{"formula": "PdSi2S5", "sg": "Amm2, no. 38", "xc": "optB86b-vdW", "crystal density [g/cm^3]": 2.76}